Calculated properties

monoclinic MgHf$_{2}$S$_{4}$(001) slab (C2/m, #12), film thickness 11.0 Å / v2-sregTM / work function 4.85 eV
rhombohedral La$_{2}$PtAl$_{6}$Ge$_{4}$ (R$\bar{3}$m, #166) / r2SCAN meta-GGA / C$_{abs}$/V of a small sphere in water (400–700 nm) 12 μm²/μm³ / C$_{abs}$/V of a small sphere in water (700–1350 nm) 5.3 μm²/μm³
tetragonal ZrNi$_{4}$P$_{2}$ (P4$_{2}$/mnm, #136) / r2SCAN meta-GGA / square root of the mean-square Fermi velocity 0.24 ×10⁶ m/s / ω$_{log}$ 22 meV / λ-weighted rms phonon frequency √⟨ω²⟩ 26 meV / electron-phonon coupling constant λ times mean square phonon energy 270 meV² / phonon energy at which the cumulative electron-phonon coupling λ(ω) reaches half its total 21 meV / phonon cutoff energy 51 meV
orthorhombic NbVNi$_{4}$ (Pmmn, #59) / DFT (PBEsol) / cell volume per atom 11.8 Å3/atom
Cs2TlVI6 (C2/m) / r²SCAN+U+rVV10 / effective mass of holes normal to the (100) plane 3.7 m₀ / hole effective mass along [010] 4.1 m₀ / m*$_{h}$,∥c 7.5 m₀
orthorhombic Sr$_{2}$Fe$_{3}$O$_{3}$S$_{2}$ (Pbam, #55) / r2SCAN meta-GGA / average Bader charge of Sr 1.55 e / average Bader charge of Fe 1.23 e / average Bader charge of O -1.38 e / average Bader charge of S -1.31 e
trigonal RbLiReBr$_{6}$ (P$\bar{3}$1c, #163) / r²SCAN+rVV10 / magnetization M 0.00 μ_B/atom
orthorhombic Y$_{12}$Cu$_{5}$Sn (Immm, #71) / r2SCAN meta-GGA / mean Bader basin volume V$_{Bader}$ of Y 22.5 Å³ / mean Bader basin volume V$_{Bader}$ of Cu 29.9 Å³ / mean Bader basin volume V$_{Bader}$ of Sn 48.8 Å³
triclinic Cs$_{8}$CrO$_{5}$(N$_{3}$)$_{3}$F(001) slab (P1, #1), NSP calculation / r²SCAN+rVV10 (remark: perhaps lowered by a distortion) / surface energy γ 0.29 J/m2
Bi₂CuY (#129) / r²SCAN+rVV10 / avg. Im ε$_{inter}$ for λ from 800 to 2500 nm 23
ZrPt6Cu (P4/mmm) / r2SCAN meta-GGA / bulk modulus K 240 GPa
NaCl-type yttrium monosulfide(001) slab, film thickness 16.4 Å / r²SCAN+SOC / work function 2.23 eV